Computed values

ScIrCoGe in F-43m, No. 216
functional: optB88-vdW
total magnetic moment per atom: 0.25 μB/atom

Ni2CuAl in Cmmm, No. 65
functional: DFT-r2SCAN
Ni 3d orbital occupancy per atom: 9.0
centre of gravity of the occupied Ni 3d states with respect to the Fermi energy: -2.02 eV
Cu 3d orbital occupancy per atom: 9.7
centre of gravity of the occupied Cu 3d states with respect to the Fermi energy: -3.10 eV
Al 3p orbital occupancy per atom: 2.5
centre of gravity of the occupied Al 3p states with respect to the Fermi energy: -4.45 eV

Cs2Sr2BiSb in P4mm, No. 99
functional: r2SCAN+rVV10
d_NN(Sr–Sb): 3.32 Å
d_NN(Sr–Bi): 3.37 Å
d_NN(Cs–Bi): 3.84 Å
d_NN(Cs–Sb): 3.85 Å

Ba2ZnSbAs in P2_1/m, No. 11
functional: r2SCAN+rVV10
single-crystal elastic constant C44: 26.1 GPa
single-crystal elastic constant C55: 10.9 GPa
single-crystal elastic constant C66: 16.6 GPa
single-crystal elastic constant C15: 4.0 GPa
single-crystal elastic constant C25: -2.2 GPa
single-crystal elastic constant C35: 2.3 GPa

SrSiTeO6 in P312
functional: DFT-r2SCAN
wavenumber ν̃ of the most intense IR line: 569 cm-1
intensity of the strongest infrared line: 2952 km/mol
infrared intensity sum: 5966 km/mol
highest LO frequency of the IR-active modes: 822 cm-1

BaAgIrF6 in P312, No. 149
functional: DFT-r2SCAN
fluorine electric field gradient (V_zz): 13.5 ×10²¹ V/m²
quadrupole asymmetry parameter for fluorine: 0.31

GeS in I4/m
functional: r2SCAN+rVV10
average electron effective mass: 0.61 mₑ

NH4Fe(HAsO4)2 in P-1, No. 2
functional: r2SCAN+U shifted to the HSE06 gap
E_onset (direct absorption, α = 1/μm): 3.81 eV
calculated excess of the optical onset over the energy gap: 0.08 eV
E_onset (direct absorption, α = 10/μm): 4.70 eV
direct optical absorption coefficient α at λ = 589 nm: 0.00 per μm
ideal solar conversion efficiency of a 0.5 micron thick PV cell without phonon-assisted absorption: 0.2 %

Pb(SH)Br in C2/m, No. 12
functional: r2SCAN shifted to the HSE06 gap+SOC
refractive index in the long-wavelength limit: 2.43
optical dielectric constant: 5.91
optical constant n at 589 nm: 2.63
birefringence Δn at long wavelengths: 0.089
birefringence at 589 nm: 0.115
E_onset (direct absorption, α = 1/μm): 2.76 eV

Mg5RhCu4 in P4/mmm, Ag substituting for Mg (site 2 of 3), 1 in 20
functional: r2SCAN+rVV10
DOS near E_F (about ±0.4 eV): 0.289 states/eV per atom

LiInSeS in P3m1, No. 156
functional: DFT-r2SCAN
total magnetic moment per atom: 0.00 μB/atom

Te2SeSO8 in Cm, No. 8, -2.4% uniaxial strain along [100], other dimensions held
functional: DD-r2SCANH
calculated lowest direct band-gap energy E_dir: 5.295 eV